{"formula": "MnFeIr6Al4", "sg": "No. 12", "xc": "DFT (PBEsol)", "density of states within about 0.4 eV of the Fermi level [states/eV per atom]": 0.519, "spin polarisation near the Fermi level [%]": -26.64, "highest zone-centre vibration of the computed cell [cm⁻¹]": 397.9, "largest spin moment on one atom [μB]": 3.568, "energy of mixing from MnIr3Al2 and FeIr3Al2 in the P-3m1 structure [meV/atom]": -1.058}
{"formula": "Ni2CuAgN", "sg": "No. 123", "xc": "r2SCAN meta-GGA", "electrons per atom (filled shells, Ni 3d)": 8.8, "band centre from the Fermi level (filled shells, Ni 3d) [eV]": -1.70, "electrons per atom (filled shells, Cu 3d)": 9.6, "band centre from the Fermi level (filled shells, Cu 3d) [eV]": -3.18, "electrons per atom (filled shells, Ag 4d)": 9.9, "band centre from the Fermi level (filled shells, Ag 4d) [eV]": -4.98}
{"formula": "LuPuO4", "sg": "P4/mmm", "xc": "r2SCAN meta-GGA", "density [g/cm³]": 11}
{"formula": "a-O66.67Te33.33", "xc": "r2SCAN+rVV10", "remark": "a learned potential made the glass", "density [g/cm³]": 5.61}
{"formula": "MgMn5Br12", "sg": "No. 12", "xc": "r2SCAN+U+rVV10", "nearest neighbours (Mg–Br) [Å]": 2.68, "nearest neighbours (Mn–Br) [Å]": 2.69}
{"formula": "Zr2CoNi", "sg": "P21/m", "case": "+1% biaxial strain in the (001) plane", "xc": "DFT (PBEsol)", "volume [Å³/atom]": 16.0}
{"formula": "LaGaBi2", "sg": "P6/mmm", "case": "(30-31) surface", "xc": "RPBE", "adsorption energy of whole CO2 in RPBE [eV]": -0.77}
{"formula": "Y2InSn2", "sg": "No. 127", "xc": "r2SCAN meta-GGA", "remark": "elastically unstable", "elastic constant (C11) [GPa]": 39.1, "elastic constant (C12) [GPa]": 92.4, "elastic constant (C13) [GPa]": 44.4, "elastic constant (C33) [GPa]": 112, "elastic constant (C44) [GPa]": 36.3, "elastic constant (C66) [GPa]": 14.3}
{"formula": "Mg2AlPaS6", "sg": "No. 146", "xc": "r2SCAN meta-GGA", "distance to the next valence band [eV]": 0.09}
{"formula": "Ag2CdSnTe4", "sg": "No. 121", "case": "electron transport", "xc": "r2SCAN with spin–orbit coupling", "remark": "The undoped crystal's own electrons and holes change the coefficient by 10 μV/K or more up to 10¹⁸ per cm³ at 300 K, up to 10¹⁹ at 600 K and up to 10¹⁹ at 900 K, and the second set's often at heavier doping and lower temperature too. Those values hang on the gap, and on giving electrons and holes the same relaxation time. r2SCAN usually makes a gap too narrow. HSE06 gives these bands a gap of 0.38 eV", "highest power factor over relaxation time (300 K) [×10¹⁰ W/(m K² s)]": 3.8, "highest power factor over relaxation time (600 K) [×10¹⁰ W/(m K² s)]": 12, "highest power factor over relaxation time (900 K) [×10¹⁰ W/(m K² s)]": 20}
{"formula": "AgCuHgSnTe4", "sg": "I-4", "xc": "SevenNet-0 (machine-learned potential)", "lowest optical phonon at the zone centre (negative if imaginary) [cm⁻¹]": 32.04}
{"formula": "TbNi4B", "sg": "P6/mmm", "xc": "r2SCAN meta-GGA", "interband ε2 (3 eV)": 11, "interband ε2 (5 eV)": 6.6}